Simulation summary

orthorhombic AlNOZn (Pmc21), carbon replacing nitrogen / HSE06 / ε(+1/0) − Ev 0.69 eV / Ec − ε(+1/0) 2.75 eV / ε(0/-1) − Ev 1.66 eV / Ec − ε(0/-1) 1.78 eV
orthorhombic GeMg2Se4 (Pnma), manganese replacing magnesium, 4a site at (0, 0, 0) / r2SCAN with HSE06 band edges / ε(+2/+1) − Ev 0.15 eV / Ec − ε(+2/+1) 2.28 eV / ε(+1/0) − Ev 0.67 eV / Ec − ε(+1/0) 1.75 eV
ilmenite-type zinc metastannate (R-3), fluorine replacing oxygen / HSE06 / ε(+1/0) − Ev 3.34 eV / Ec − ε(+1/0) 0.02 eV
Ca3AlN3 (P21/c), Al vacancy / r2SCAN with HSE06 band edges (remark: further charges may be stable) / ε(+3/+1) − Ev 1.19 eV / Ec − ε(+3/+1) 2.45 eV / ε(+1/0) − Ev 1.26 eV / Ec − ε(+1/0) 2.38 eV / ε(0/-3) − Ev 1.64 eV / Ec − ε(0/-3) 2.00 eV
MgCdTe2 (Pmn21), interstitial H / r2SCAN+rVV10 with HSE06 band edges / ε(+1/-1) − Ev 1.17 eV / Ec − ε(+1/-1) 1.19 eV
rhombohedral Y3IrO6 (yttrium iridium oxide) (R-3), iridium-on-yttrium antisite / HSE06 / ε(+1/-1) − Ev 0.87 eV / Ec − ε(+1/-1) 2.98 eV / ε(-1/-2) − Ev 1.92 eV / Ec − ε(-1/-2) 1.93 eV / ε(-2/-4) − Ev 2.79 eV / Ec − ε(-2/-4) 1.06 eV
LaSbS2Br2 (P21/c), Mg on La's site, site 4e at 0.38 0.62 0.26 / HSE06 / ε(+1/-1) − Ev 0.64 eV / Ec − ε(+1/-1) 2.35 eV
Si (silicon), complex of boron on a lattice site and the manganese interstitial / HSE06 / ε(+1/0) − Ev 0.78 eV / Ec − ε(+1/0) 0.36 eV
orthorhombic ClGaTe (Pnnm), chlorine self-interstitial / r2SCAN+rVV10 with HSE06 band edges / ε(+1/-1) − Ev 1.18 eV / Ec − ε(+1/-1) 1.85 eV
CuMg2AlSe4 (I-42m), Be on Al's site / r2SCAN with HSE06 band edges / ε(0/-1) − Ev 0.91 eV / Ec − ε(0/-1) 1.81 eV
tetragonal ordered Ga0.5Al0.5Sb (P-4m2), antimony-site vacancy / HSE06 / ε(-2/-3) − Ev 0.85 eV / Ec − ε(-2/-3) 0.25 eV
trigonal ordered MgSe0.5S0.5 (P3m1), fluorine replacing sulfur / HSE06 / ε(+1/0) − Ev 3.06 eV / Ec − ε(+1/0) 0.79 eV / ε(0/-1) − Ev 3.32 eV / Ec − ε(0/-1) 0.54 eV
tetragonal Ba4Sn3O10 (barium tin oxide) (I4/mmm), antimony replacing tin, at (0, 0, 0.14) on a 4e lattice site / r2SCAN with HSE06 band edges (remark: further charges may be stable) / ε(+1/0) − Ev 3.11 eV / Ec − ε(+1/0) 0.01 eV
trigonal Rb2TbYO4 (rubidium terbium yttrium oxide) (P-3m1), rubidium-site vacancy / r2SCAN with HSE06 band edges (remark: further charges may be stable; 4f levels left out) / ε(0/-1) − Ev 0.82 eV / Ec − ε(0/-1) 4.49 eV
BaYCuTe3 (Cmcm), Ba vacancy / r2SCAN+rVV10 with HSE06 band edges / ε(0/-1) − Ev 0.02 eV / Ec − ε(0/-1) 1.14 eV / ε(-1/-2) − Ev 0.09 eV / Ec − ε(-1/-2) 1.07 eV
trigonal Al3Ca3NbO14Si2 (P321), nitrogen replacing oxygen, Wyckoff position 6g (0.09, 0.23, 0.76) / HSE06 / ε(+3/+2) − Ev 1.06 eV / Ec − ε(+3/+2) 4.53 eV / ε(0/-1) − Ev 2.16 eV / Ec − ε(0/-1) 3.43 eV
orthorhombic NaCuZrS3 (sodium copper zirconium sulfide) (Cmcm), copper-on-zirconium antisite / DD-RSH-CAM / ε(-2/-3) − Ev 1.68 eV / Ec − ε(-2/-3) 0.06 eV
GaN (gallium nitride), nitrogen-site vacancy / r2SCAN (remark: at or just beyond a band edge in HSE06) / ε(0/-1) − Ev 2.61 eV
trigonal I6Li2O18Pt (P3), carbon replacing oxygen, 3d site at (0.53, 0.39, 0.32) / DD-RSH-CAM / ε(+2/0) − Ev 2.45 eV / Ec − ε(+2/0) 2.46 eV / ε(0/-1) − Ev 3.66 eV / Ec − ε(0/-1) 1.24 eV / ε(-1/-2) − Ev 3.98 eV / Ec − ε(-1/-2) 0.93 eV
orthorhombic Nb2O14S3 (Pna21), niobium self-interstitial / HSE06 / ε(+2/+1) − Ev 3.12 eV / Ec − ε(+2/+1) 1.63 eV / ε(+1/0) − Ev 3.33 eV / Ec − ε(+1/0) 1.42 eV
MgCd3Te4 (P-43m), Te vacancy / DD-RSH-CAM (remark: further charges may be stable) / ε(+2/0) − Ev 1.35 eV / Ec − ε(+2/0) 1.11 eV / ε(0/-2) − Ev 2.18 eV / Ec − ε(0/-2) 0.28 eV
monoclinic GeS3Si (P21/c), gallium replacing germanium / DD-RSH-CAM / ε(+1/0) − Ev 1.55 eV / Ec − ε(+1/0) 1.72 eV / ε(0/-1) − Ev 1.74 eV / Ec − ε(0/-1) 1.53 eV
monoclinic ordered Mg0.5Cd0.5Te0.75Se0.25 (C2), magnesium-site vacancy / r2SCAN+rVV10 with HSE06 band edges (remark: further charges may be stable) / ε(+2/0) − Ev 0.42 eV / Ec − ε(+2/0) 1.90 eV / ε(-1/-2) − Ev 1.22 eV / Ec − ε(-1/-2) 1.10 eV
rhombohedral AlAsSeZn (R3m), arsenic-site vacancy / HSE06 (remark: further charges may be stable) / ε(+3/+1) − Ev 0.62 eV / Ec − ε(+3/+1) 1.80 eV / ε(+1/-1) − Ev 1.25 eV / Ec − ε(+1/-1) 1.17 eV
cubic Tb3Cu3Sb4 (terbium copper antimonide) (I-43d), copper-site vacancy / r2SCAN with HSE06 band edges (remark: 4f levels left out) / ε(0/-1) − Ev 0.01 eV / Ec − ε(0/-1) 0.56 eV
walstromite (BaCa2O9Si3), aluminum replacing silicon, Wyckoff 2i, at 0.38 0.4 0.78 in direct coordinates / HSE06 (remark: further charges may be stable) / ε(0/-1) − Ev 0.97 eV / Ec − ε(0/-1) 5.54 eV
2H-molybdenum disulphide, complex of fluorine replacing sulfur and a sulfur-site vacancy / HSE06 / ε(0/-1) − Ev 0.91 eV / Ec − ε(0/-1) 0.53 eV
monoclinic Ba2Si3O8 (dibarium trisilicate) (P21/c), hydrogen interstitial / r2SCAN with HSE06 band edges / ε(+1/-1) − Ev 4.14 eV / Ec − ε(+1/-1) 2.16 eV
rhombohedral CsTmS2 (cesium thulium sulfide) (R-3m), thulium-on-cesium antisite / r2SCAN+rVV10 with HSE06 band edges (remark: further charges may be stable; 4f levels left out) / ε(+2/+1) − Ev 2.22 eV / Ec − ε(+2/+1) 0.78 eV
rhombohedral Ca3(BO3)2 (calcium orthoborate) (R-3c), chlorine replacing oxygen / DD-RSH-CAM / ε(+1/-1) − Ev 6.17 eV / Ec − ε(+1/-1) 2.62 eV
monoclinic Rb2TbScTe4 (rubidium terbium scandium telluride) (P2/m), magnesium replacing scandium / HSE06 (remark: further charges may be stable; 4f levels left out) / ε(0/-1) − Ev 0.04 eV / Ec − ε(0/-1) 1.68 eV
monoclinic Cu2HgIn2S5 (copper mercury indium sulfide) (Cm), nitrogen replacing sulfur, 2a site at (0.29, 0, 0.53) / r2SCAN with HSE06 band edges / ε(0/-1) − Ev 0.03 eV / Ec − ε(0/-1) 0.72 eV